BaCaPt4 (F-43m)
functional: DFT (r2SCAN)
volume: 20 Å³/atom

MgIn2SiN4 (Pmn21)
functional: DFT (r2SCAN)
volume: 13 Å³/atom

PmYbS3 (Cmcm)
functional: DFT (r2SCAN)
volume: 23 Å³/atom

Li2Mg2Zr2Ir2Sn3 (P-3m1, #164)
functional: r²SCANh
volume: 19 Å³/atom